Calculated properties

r2SCAN meta-GGA gives the potassium copper scandium selenide KCu2Sc3Se6 [No. 12] a unit cell volume of 573.4 Å³ and a number of formula units Z of 2.
DFT (PBEsol) gives ordered Cd0.8Hg0.2Se0.2Te0.8 [No. 44] a unit cell volume of 659.8 Å³ and a number of atoms in the cell of 20.
r2SCAN meta-GGA gives Ca21Bi8Br18 [Fm-3m] a unit cell volume of 6608 Å³ and a number of formula units Z of 4.
r2SCAN meta-GGA predicts that NbNiAs [Pnma] has a unit cell volume of 169.6 Å³ and a number of atoms in the cell of 12.
MACE-MPA-0 (machine-learned potential) gives ordered In0.5Ga0.5Bi [No. 115] a unit cell volume (4 atoms) of 118.9 Å³.
SCAN+rVV10 predicts that Mg4 Se1 Te3 [No. 160] has a unit cell volume (hexagonal axes) of 752.9 Å³ and a number of formula units Z of 3.
DFT (PBE) predicts that the calcium titanium oxide CaTiO3 [No. 148] has a unit cell volume (hexagonal axes) of 371.7 Å³ and a number of formula units Z of 6.
r2SCAN meta-GGA gives FeAl2Ge [Immm] a unit cell volume (16 atoms) of 263.7 Å³.